Calculated properties

Mg2Ru5AlB2 (P4/mbm)
functional: r2SCAN
electrons per atom (filled shells, Ru 4d): 7.5
band centre from the Fermi level (filled shells, Ru 4d): -2.43 eV
electrons per atom (filled shells, Al 3p): 2.2
band centre from the Fermi level (filled shells, Al 3p): -3.41 eV
electrons per atom (filled shells, B 2p): 2.4
band centre from the Fermi level (filled shells, B 2p): -4.16 eV

C18H34B2FeN2 (P-1, triclinic)
functional: r2SCAN+rVV10
electrons per atom (filled shells, B 2p): 2.2
band centre from the valence band top (filled shells, B 2p): -3.52 eV
electrons per atom (filled shells, C 2p): 3.0
band centre from the valence band top (filled shells, C 2p): -5.85 eV